Computed values

According to r2SCAN, Pd9Cu2Au (P4/mmm) has a volume of the unit cell (12 atoms) of 175.3 Å³.

According to optB88-vdW, V2Os (P-3m1) has a volume of the unit cell (6 atoms) of 81.78 Å³.

According to HSE06+D3(BJ), 1T-TiS2 (P-3m1) has a volume of the unit cell of 53.63 Å³ and a number of atoms in the cell of 3.

According to r2SCAN, Cs6Tl2Pb3Sn4 (#1) has a volume of the unit cell of 767.0 Å³ and a number of formula units Z of 1.